First-principles data

CsSbSe2 (No. 14) / vdW-DF3-opt2 / cell volume 558.9 Å³ / number of formula units Z 4 / volume per atom 34.93 Å³
Ca2N (R-3m) / BEEF-vdW / cell volume (hexagonal axes) 218.3 Å³ / number of atoms in the cell 9
Au2Cu (No. 164) / EAM (force field) / cell volume (3 atoms) 44.57 Å³
AuPO2 (R-3m) / DFT-PBEsol / cell volume (hexagonal axes) 154.3 Å³ / number of atoms in the cell 12
Co5Pt13Sn2 (No. 123) / DFT-PBE / cell volume (Z = 1) 301.6 Å³
ordered Ba2.5Ca0.5Ga2 (No. 12) / DFT-r2SCAN / cell volume (20 atoms) 812.4 Å³
Mg2Zn2SiN4 (No. 61) / DFT-r2SCAN / cell volume (Z = 8) 815.0 Å³ / volume per atom 11.32 Å³
UNi4In (F-43m) / PBEsol+U / cell volume 331.7 Å³ / number of atoms in the cell 24